Computed values

With EAM (force field), we obtain for tetragonal Ta<sub>2</sub>Pd in I4/mcm a min. optical phonon freq. at Γ (imag. as negative) of 54.62 cm⁻¹. Calculations on AlB2-type VB2 in P6/mmm (-1.5% uniaxial strain along [0001]) with GGA-PBEsol yield a min. optical phonon freq. at Γ (imag. as negative) of 497.4 cm⁻¹. Calculations on LaZnSi in P63/mmc with GGA-PBEsol yield a min. optical phonon freq. at Γ (imag. as negative) of 101.8 cm⁻¹. Calculations on tetragonal La<sub>4</sub>Ag<sub>3</sub>Zn in P4/mmm (under 8 GPa) with GGA-PBEsol yield a min. optical phonon freq. at Γ (imag. as negative) of 45.36 cm⁻¹. Calculations on rhombohedral LaFClI in R3m (-0.75% (0001) biaxial strain) with PET-MAD-S 1.6+D3(BJ) (machine-learned potential) yield a min. optical phonon freq. at Γ (imag. as negative) of 77.91 cm⁻¹. Calculations on wurtzite CdTe (+1.5% shear deformation between [11-20] and [1-100]) with DFT-LDA yield a min. optical phonon freq. at Γ (imag. as negative) of 24.67 cm⁻¹. Calculations on hexagonal KZnP in P6<sub>3</sub>/mmc (in the unit cell of RbZnP) with HSE yield a min. optical phonon freq. at Γ (imag. as negative) of 45.65 cm⁻¹. With GGA-PBEsol, we obtain for tetragonal B<sub>2</sub>NAs in P-4m2 a min. optical phonon freq. at Γ (imag. as negative) of 305.7 cm⁻¹. With MACE-MPA-0 (machine-learned potential), we obtain for orthorhombic TaRh<sub>6</sub>Al<sub>5</sub> in Cmmm a min. optical phonon freq. at Γ (imag. as negative) of 83.04 cm⁻¹. Calculations on tetragonal MnWB in P4/mbm with r²SCAN (remark: doubtful) yield a min. optical phonon freq. at Γ (imag. as negative) of 136.8 cm⁻¹. With r²SCAN, we obtain for NaIn3Sb2Te2 in P-4m2 a min. optical phonon freq. at Γ (imag. as negative) of 28.18 cm⁻¹. Calculations on orthorhombic Sc<sub>2</sub>Ni<sub>2</sub>Ge in Immm (+3% (010) biaxial strain) with GGA-PBEsol yield a min. optical phonon freq. at Γ (imag. as negative) of 111.5 cm⁻¹. With GGA-PBEsol, we obtain for rhombohedral KIBr<sub>2</sub> in R-3m (remark: doubtful: two programs disagree under PBEsol) a min. optical phonon freq. at Γ (imag. as negative) of 30.54 cm⁻¹. With r²SCAN, we obtain for orthorhombic ZnCdSe<sub>2</sub> in Pmc2<sub>1</sub> a min. optical phonon freq. at Γ (imag. as negative) of 37.23 cm⁻¹. Calculations on monoclinic Ag<sub>4</sub>Au<sub>5</sub>Pd in P2/m with PET-OMat-S (machine-learned potential) yield a min. optical phonon freq. at Γ (imag. as negative) of 46.65 cm⁻¹. With r²SCAN, we obtain for monoclinic CaPbSn<sub>2</sub>Te<sub>4</sub> in P2/m a min. optical phonon freq. at Γ (imag. as negative) of 19.70 cm⁻¹, a lattice thermal conductivity at room temperature, averaged over x, y and z of 0.872 W/m-K and a mean phonon thermal conductivity κ<sub>ph</sub> at room temperature, excluding phonon-isotope scattering of 0.875 W/m-K. With r²SCAN, we obtain for rhombohedral SrClBr in R-3m (biaxially strained by +1% in the (11-20) plane, cell otherwise fixed) a min. optical phonon freq. at Γ (imag. as negative) of 59.05 cm⁻¹, a mean electronic dielectric constant ε<sub>∞</sub> of 2.901 and a n<sub>avg</sub> (long-wavelength limit, mean over directions) of 1.703. With PET-MAD-S 1.6 (machine-learned potential), we obtain for orthorhombic Zr<sub>5</sub>Al in Cmmm a min. optical phonon freq. at Γ (imag. as negative) of 86.72 cm⁻¹. Calculations on trigonal Sn<sub>2</sub>S<sub>2</sub>SeTe in P3m1 (-0.5% strain applied along the [1-100] axis) with r2SCAN+D3(BJ) yield a min. optical phonon freq. at Γ (imag. as negative) of 22.96 cm⁻¹. With MACE-MPA-0 (machine-learned potential), we obtain for rhombohedral SrCu<sub>2</sub>Ge in R-3m a min. optical phonon freq. at Γ (imag. as negative) of 46.53 cm⁻¹. Calculations on hexagonal WMoS<sub>4</sub> in P-6m2 with rVV10 yield a min. optical phonon freq. at Γ (imag. as negative) of 26.87 cm⁻¹. Calculations on SnSiGe2 in P3m1 with r²SCAN yield a min. optical phonon freq. at Γ (imag. as negative) of 36.12 cm⁻¹. With r²SCAN, we obtain for trigonal BaHfV<sub>2</sub>O<sub>8</sub> in P-3m1 (-1% (10-10) biaxial strain) a min. optical phonon freq. at Γ (imag. as negative) of 26.23 cm⁻¹, a mean electronic dielectric constant ε<sub>∞</sub> of 3.641 and a n<sub>avg</sub> (long-wavelength limit, mean over directions) of 1.908. With PET-MAD-S 1.6 (machine-learned potential), we obtain for orthorhombic VTaP<sub>2</sub> in Pmc2<sub>1</sub> a min. optical phonon freq. at Γ (imag. as negative) of 130.2 cm⁻¹.